Computed values

Within r2SCAN with HSE06 band edges, antisite selenium on the zinc sublattice in ordered ZnTe0.2Se0.8 in I-4m2, #119 (lattice site 4e (0, 0, 0.19), growth environment where the defect forms most readily) is found to have a formation energy with Fermi level in mid gap of 2.25 eV.

Magnesium replacing copper in CuYTeS in P21/c, #14 (in the growth regime where the defect forms most readily) was studied in r2SCAN with HSE06 band edges, where its formation energy with Fermi level in mid gap equals 1.04 eV.

Within r2SCAN with HSE06 band edges, a tungsten vacancy in WYN3 in C2/c, #15 (in the growth regime where the defect forms most readily) (remark: further charges may be stable) is found to have a formation energy with Fermi level in mid gap of 5.75 eV.

Within r2SCAN with HSE06 band edges, hydrogen at a substitutional site in c-Si (in the growth regime where the defect forms most readily) is found to have a formation energy with Fermi level in mid gap of 3.89 eV.

Within r2SCAN with HSE06 band edges, lithium replacing zinc in BeZn2O3 in Imm2, #44 (in the growth regime where the defect forms most readily) (remark: further charges may be stable) is found to have a formation energy with Fermi level in mid gap of 0.23 eV.

Aluminum replacing beryllium in BeCd3Te4 in P-43m, #215 (in the growth regime where the defect forms most readily) was studied in r2SCAN+rVV10 with HSE06 band edges, where its formation energy with Fermi level in mid gap equals -0.07 eV.

Lithium replacing zinc in ZnBeSi2As4 in I-4, #82 (in the growth regime where the defect forms most readily) was studied in r2SCAN with HSE06 band edges, where its formation energy with Fermi level in mid gap equals 0.31 eV.

Interstitial S in Mg2SnS4 in Pnma (in the growth that favours it most) was studied in r2SCAN with HSE06 band edges (remark: further charges may be stable), where its formation energy with Fermi level in mid gap equals 1.45 eV.

Within r2SCAN+rVV10 with HSE06 band edges, phosphorus replacing arsenic in Ge2SiAs3 in C2/m, #12 (Wyckoff 4i, x = 0.04, y = 0, z = 0.33, growth conditions giving the defect its lowest formation energy) is found to have a formation energy with Fermi level in mid gap of 0.11 eV.

A tin vacancy in half-Heusler SnCoTa (in the growth regime where the defect forms most readily) was studied in r2SCAN with HSE06 band edges, where its formation energy with Fermi level in mid gap equals 5.04 eV.

Interstitial Ru in 2H-WSe2 in P63/mmc (in the growth that favours it most) was studied in r2SCAN+rVV10 with HSE06 band edges, where its formation energy with Fermi level in mid gap equals 3.81 eV.

An oxygen vacancy in C8H12Br2O4 in P21/c, #14 (Wyckoff 4e, x = 0.12, y = 0.07, z = 0.11, equilibrated with the competing phases the compound would decompose into) was studied in r2SCAN+rVV10 with HSE06 band edges (remark: Its formation energy is below zero at every Fermi level, so either the crystal takes up this defect in bulk, or a competing phase that would limit it isn't listed), where its formation energy with Fermi level in mid gap equals -0.51 eV.

Nitrogen replacing selenium in Sn2Zr3Se8 in C2/m, #12 (Wyckoff 4i, x = 0.11, y = 0, z = 0.4, growth conditions giving the defect its lowest formation energy) was studied in r2SCAN+rVV10 with HSE06 band edges, where its formation energy with Fermi level in mid gap equals 0.81 eV.

Germanium replacing boron in CaB4O7 in Pmn21, #31 (Wyckoff position 4b at (0.12, 0.67, 0.49), most favourable chemical potential limit for the defect) was studied in r2SCAN with HSE06 band edges, where its formation energy with Fermi level in mid gap equals 3.25 eV.

Antisite gallium on the magnesium sublattice in GaMg2PN4 in Pmn21, #31 (in the growth regime where the defect forms most readily) was studied in r2SCAN with HSE06 band edges (remark: further charges may be stable), where its formation energy with Fermi level in mid gap equals 0.13 eV.

An oxygen vacancy in AlScO3 perovskite in Pnma, #62 (8d (0.19, 0.56, 0.69), at the defect's most favourable chemical potentials) was studied in r2SCAN with HSE06 band edges, where its formation energy with Fermi level in mid gap equals 0.80 eV.

O on S's site in vysotskite (PdS) in P42/m (in the growth that favours it most) was studied in r2SCAN with HSE06 band edges, where its formation energy with Fermi level in mid gap equals 0.77 eV.

Within r2SCAN with HSE06 band edges, gadolinium replacing silver in AgGeSiP3 in Cm, #8 (in the growth regime where the defect forms most readily) (remark: further charges may be stable) is found to have a formation energy with Fermi level in mid gap of 2.55 eV.

Within r2SCAN with HSE06 band edges, antisite indium on the aluminum sublattice in Al2InP3 in Cc, #9 (Wyckoff 4a (0.0, 0.25, 0.5), at the chemical potential limit that most favors the defect) is found to have a formation energy with Fermi level in mid gap of 0.07 eV.

Magnesium replacing sodium in Ba4NaSb3O12 in Im-3m, #229 (in the growth regime where the defect forms most readily) was studied in r2SCAN with HSE06 band edges (remark: further charges may be stable), where its formation energy with Fermi level in mid gap equals -0.88 eV.

An arsenic vacancy in MgSiAsP in Cc, #9 (in the growth regime where the defect forms most readily) was studied in r2SCAN with HSE06 band edges, where its formation energy with Fermi level in mid gap equals 2.85 eV.

A tin vacancy in SnHgAg2S4 in I-42m, #121 (in the growth regime where the defect forms most readily) was studied in r2SCAN+rVV10 with HSE06 band edges (remark: further charges may be stable), where its formation energy with Fermi level in mid gap equals 1.95 eV.

Within r2SCAN+rVV10 with HSE06 band edges, Zr on Y's site in BaYCuTe3 in Cmcm (in the growth that favours it most) (remark: further charges may be stable) is found to have a formation energy with Fermi level in mid gap of 0.30 eV.

V on Mg's site in chalcopyrite MgSiP2 in I-42d (in the growth that favours it most) was studied in r2SCAN with HSE06 band edges, where its formation energy with Fermi level in mid gap equals 1.25 eV.